| Formula | Symmetry | Functional | Calculated minimum vertical gap between the valence and conduction bands [eV] |
|---|---|---|---|
| ScPS4 | C2/m, monoclinic | hybrid DFT (HSE06) | 2.52 |